Rh2O3(II)-type Al2O3 / rigid-ion Morse (force field) / unit cell volume (20 atoms) 163.7 Å³ / volume per atom 8.186 Å³
LuAl3C3 [#194] / r²SCAN+rVV10 / unit cell volume 168.6 Å³ / number of formula units Z 2
Cu5Zn [#164] / MACE-MPA-0 (machine-learned potential) / unit-cell volume (Z = 1) 74.37 Å³
Cu3PdO4 [#47] / r²SCAN+U / unit cell volume 89.92 Å³ / number of formula units Z 1
CsNaSn2 [#14] / DFT (r2SCAN) / unit cell volume 1379 Å³ / number of formula units Z 8
Mn3As2 [#12] / DFT (r2SCAN) / cell volume V 341.4 Å³ / number of formula units Z 4
CuFeBr2I2 [#1] / r²SCAN+rVV10 / unit cell volume 187.3 Å³ / number of atoms in the cell 6
HfZrSi2 [P21/c] / PET-OMat-S (machine-learned potential) / conventional cell volume 279.0 Å³ / number of formula units Z 4